Crystal, Symmetry, System, Functional, Result, experiment
BeZnSeTe, P3m1, -, PET-OMat-S (machine-learned potential), G_VRH 31.18 GPa; Hill-averaged Young's modulus 78.69 GPa; stiffness matrix element C11 99.23 GPa; stiffness matrix element C12 36.57 GPa; stiffness matrix element C13 25.32 GPa; stiffness matrix element C33 123.2 GPa, -
YFe2, I41/amd, -, r2SCAN, first-neighbor distance r(Fe–Fe) 2.59 Å; shortest Y–Fe bond length 3.00 Å, -
SeAt, "P-1, triclinic", -, r2SCAN+rVV10, E_f 0.03 eV atom⁻¹, -
CsMnSbSe3, "Cmc21, orthorhombic", -, r2SCAN+rVV10, cell volume per atom 30.6 A^3/atom, -
Ti2MnCo5B2, "P4/mbm, tetragonal", -, r2SCAN, number of 3d electrons per titanium atom in filled states 2.8; centre of gravity of the occupied Ti 3d states with respect to the Fermi energy -2.62 eV; number of 3d electrons per manganese atom in filled states 5.7; centre of gravity of the occupied Mn 3d states with respect to the Fermi energy -2.56 eV; number of 3d electrons per cobalt atom in filled states 7.8; centre of gravity of the occupied Co 3d states with respect to the Fermi energy -2.44 eV, -
AcZrAsO2, "Cmcm, orthorhombic", -, r2SCAN, Ac 6d partial density of states at the Fermi level per eV per Ac atom 0.001; Ac 5f partial density of states at the Fermi level per eV per Ac atom 0.001; Zr 4d partial density of states at the Fermi level per eV per Zr atom 0.010; As 4s partial density of states at the Fermi level per eV per As atom 0.00; As 4p partial density of states at the Fermi level per eV per As atom 0.033; O 2p partial density of states at the Fermi level per eV per O atom 0.001, -
ScHf6N8, "Fm-3m, cubic", -, r2SCAN, shortest Sc–N bond length 2.17 Å; shortest Hf–N bond length 2.24 Å, -
PbCuCo2F8, Cmmm, -, r2SCAN+U, mean net atomic charge of Pb from Bader analysis 1.63 e; mean net atomic charge of Cu from Bader analysis 1.43 e; mean net atomic charge of Co from Bader analysis 1.55 e; mean net atomic charge of F from Bader analysis -0.77 e, -
Ag5Cu3, I4mm, -, EAM (force field), bulk modulus K 115 GPa, -
Cs3K3HgCl8, "R-3m, rhombohedral", -, r2SCAN+rVV10 shifted to the HSE06 gap, "photon energy at which the direct absorption coefficient reaches 1 μm⁻¹ 4.64 eV; calculated optical absorption onset relative to Eg 0.51 eV; photon energy at which the direct absorption coefficient reaches 10 μm⁻¹ 5.05 eV; linear absorption coefficient (direct transitions, 589 nm) 0.00 per μm; photovoltaic efficiency limit of a 0.5 μm film from direct optical transitions 0.0 %", -
coesite (SiO2), -, -, LC-ωPBE, calculated maximum gap around the Fermi energy 13.48 eV; calculated occupied-unoccupied gap 13.48 eV, "SiO2 (amorphous, fused silica): band gap = 9.0 eV (298 K)"
K6Si2O7, P21/c, electrons, r2SCAN with spin–orbit coupling, S at carrier concentration 1e+18 cm⁻³ and T = 600 K -491 μV/K; S at carrier concentration 1e+19 cm⁻³ and T = 600 K -296 μV/K; S at carrier concentration 1e+20 cm⁻³ and T = 600 K -122 μV/K, -